DFT results

Q: What does r2SCAN and r2SCAN+rVV10 give for BeHgTe2 (Pna21, no. 33) (remark: signs depend on the cell's orientation)?
A: The Pockels coefficient (r33) is 8.03 pm/V, the Pockels coefficient (r23) is -5.09 pm/V, the Pockels coefficient (r51) is -3.43 pm/V, the Pockels coefficient (r42) is -3.37 pm/V and the Pockels coefficient (r13) is -2.88 pm/V.

Task: estimate the r2SCAN result for Y7LaO12 (I212121, no. 24) (remark: signs depend on the cell's orientation).
Answer: Pockels coefficient (r52) -0.31 pm/V, Pockels coefficient (r63) -0.23 pm/V and Pockels coefficient (r41) -0.17 pm/V

Task: estimate the r2SCAN result for Ca8N4S (F-43m, no. 216) (remark: signs depend on the cell's orientation).
Answer: Pockels coefficient (r41) 2.65 pm/V

Task: estimate the r2SCAN and r2SCAN+rVV10 result for ScAgTe2 (R3m, no. 160) (remark: signs depend on the cell's orientation).
Answer: Pockels coefficient (r33) 1.27 pm/V, Pockels coefficient (r22) -0.85 pm/V, Pockels coefficient (r13) -0.09 pm/V and Pockels coefficient (r51) 0.07 pm/V

Q: What does r2SCAN give for Al4GaAgS8 (P-42m, no. 111) (remark: signs depend on the cell's orientation)?
A: The Pockels coefficient (r63) is 1.35 pm/V and the Pockels coefficient (r41) is 1.30 pm/V.

Task: estimate the r2SCAN and r2SCAN+rVV10 result for LaKGeSe4 (P21, no. 4) (remark: signs depend on the cell's orientation).
Answer: Pockels coefficient (r22) -3.79 pm/V, Pockels coefficient (r32) 1.80 pm/V, Pockels coefficient (r52) -0.82 pm/V, Pockels coefficient (r12) 0.80 pm/V, Pockels coefficient (r61) 0.74 pm/V and Pockels coefficient (r43) 0.67 pm/V

Task: estimate the r2SCAN and r2SCAN+rVV10 result for RhThSb (F-43m, no. 216) (remark: signs depend on the cell's orientation).
Answer: Pockels coefficient (r41) -0.83 pm/V

Task: estimate the r2SCAN result for Ag2AlAsS4 (P1) (remark: signs depend on the cell's orientation).
Answer: Pockels coefficient (r22) 9.21 pm/V, Pockels coefficient (r52) -5.63 pm/V, Pockels coefficient (r63) -5.61 pm/V, Pockels coefficient (r41) -4.42 pm/V, Pockels coefficient (r62) 4.39 pm/V and Pockels coefficient (r23) -4.16 pm/V